Within r2SCAN meta-GGA, a (10-10)-oriented vanadium(II) selenide surface in P6_3/mmc, No. 194 (Se termination above 2 V, from the bulk band edges) is found to have a surface ionization potential of 5.23 eV.
The (100) surface of Rb3BiSe3 in P213 (ending in Se over Rb, from the bulk band edges) was studied in r2SCAN+rVV10, where its surface ionization potential equals 4.34 eV.